r²SCAN+rVV10 gives NaB₇PO₂N₇F₂ (P-1) a net moment of 0.00 μB/formula unit.